According to HSE06 hybrid DFT, RhIr2 (Immm) has a volume of the unit cell of 82.74 Å³ and a number of formula units Z of 2.

At the r2SCAN meta-GGA level, Ni5Ga6 (Immm) shows a volume of the unit cell of 277.6 Å³ and a number of atoms in the cell of 22.

According to r2SCAN meta-GGA, Mn3Ni3N2 (C2) has a volume of the unit cell (Z = 2) of 173.4 Å³.

At the PET-MAD-S 1.6 (machine-learned potential) level, W4Nb2C3Si3 (P3m1) shows a volume of the unit cell (Z = 1) of 155.3 Å³ and a volume per atom of 12.94 Å³.

At the DFT (PBEsol) level, V6CrGe (R-3) shows a volume of the unit cell (hexagonal axes) of 308.8 Å³ and a number of formula units Z of 3.

According to PBEsol0+SOC, Mg2Cd4TeSSe4 (C2/m) has a volume of the unit cell (Z = 2) of 525.4 Å³.

At the SevenNet-0 (machine-learned potential) level, GeBi2Te4 (I-4m2) shows a volume of the unit cell (Z = 2) of 482.7 Å³.

At the DFT (PBE) level, ordered AgAsS1.5Te1.5 (Cm) shows a volume of the unit cell (20 atoms) of 613.9 Å³.